## CsBi2Cl8 (space group Cmmm)
r²SCAN+rVV10 results
Cl–Cl nearest-neighbor distance: 2.62 Å
Bi–Cl nearest-neighbor distance: 2.72 Å
Cs–Cl nearest-neighbor distance: 3.54 Å

## Li9NS3 (space group Pm-3m)
r2SCAN results
Li–N nearest-neighbor distance: 2.06 Å
Li–Li nearest-neighbor distance: 2.37 Å
Li–S nearest-neighbor distance: 2.50 Å

## MgZrPtAg (space group F-43m)
r2SCAN results
Mg–Ag nearest-neighbor distance: 2.86 Å
Mg–Pt nearest-neighbor distance: 2.86 Å
Zr–Pt nearest-neighbor distance: 2.86 Å

## TlPt2S3 (space group R-3m)
r²SCAN+rVV10 results
Pt–S nearest-neighbor distance: 2.35 Å
Tl–Pt nearest-neighbor distance: 3.05 Å

## Ac2GeTe (space group R-3m)
r²SCAN+rVV10 results
Ac–Ge nearest-neighbor distance: 3.20 Å
Ac–Te nearest-neighbor distance: 3.45 Å

## YNi4Ga2Al (space group R-3m)
r2SCAN results
Ni–Al nearest-neighbor distance: 2.29 Å
Ni–Ga nearest-neighbor distance: 2.37 Å
Y–Ni nearest-neighbor distance: 2.92 Å

## Na2CrPuSe4 (space group P2/m)
r2SCAN results
Cr–Se nearest-neighbor distance: 2.66 Å
Pu–Se nearest-neighbor distance: 2.86 Å
Na–Se nearest-neighbor distance: 2.92 Å

## Y(CN2)F (space group Cmcm)
r2SCAN results
C–N nearest-neighbor distance: 1.22 Å
Y–F nearest-neighbor distance: 2.25 Å